Co4Mn4Si7PN16 [P1] was studied in r²SCAN, where its largest site-resolved magnetic moment equals 3.88 Bohr magnetons, its μ_0M_s equals 0.32 T, its Fermi-level spin polarization magnitude equals 100 % and its min(E_non-FM) − E_FM equals -161 meV per magnetic atom.
Within r²SCAN, triclinic Ni₄NaO₅ [P1̄] is found to have a largest site-resolved magnetic moment of 1.59 Bohr magnetons, a μ_0M_s of 0.00 T, a Fermi-level spin polarization magnitude of 25 % and a min(E_non-FM) − E_FM of -64 meV per magnetic atom.
Within r²SCAN, triclinic MoGa₂₄B₇N₃₂ [P1] (remark: the magnetic order is undecided) is found to have a largest site-resolved magnetic moment of 1.61 Bohr magnetons, a μ_0M_s of 0.05 T and a min(E_non-FM) − E_FM of 0.0 meV per magnetic atom.
tetragonal AlFe₃Ni₄Cu₈S₁₆ [P4̄] was studied in r²SCAN (remark: the magnetic order is undecided), where its largest site-resolved magnetic moment equals 3.36 Bohr magnetons, its μ_0M_s equals 0.00 T, its Fermi-level spin polarization magnitude equals 0.00 % and its min(E_non-FM) − E_FM equals -101 meV per magnetic atom.
rhombohedral Zr₄U₃P₈ [R3̄m] was studied in r²SCAN, where its largest site-resolved magnetic moment equals 1.92 Bohr magnetons, its μ_0M_s equals 0.24 T, its Fermi-level spin polarization magnitude equals 46 % and its min(E_non-FM) − E_FM equals 12 meV per magnetic atom.
Fe8Ga3O16 [Cmc21] was studied in r²SCAN+U (remark: the magnetic order is undecided), where its largest site-resolved magnetic moment equals 3.93 Bohr magnetons and its μ_0M_s equals 0.00 T.
Cu2CoSiO5 [C2/m] was studied in r²SCAN+U, where its largest site-resolved magnetic moment equals 2.52 Bohr magnetons, its μ_0M_s equals 0.00 T and its min(E_non-FM) − E_FM equals -19 meV per magnetic atom.
Within r²SCAN, Co2Pd7Te6 [C2] is found to have a largest site-resolved magnetic moment of 1.59 Bohr magnetons, a μ_0M_s of 0.00 T, a Fermi-level spin polarization magnitude of 0.00 % and a min(E_non-FM) − E_FM of -8 meV per magnetic atom.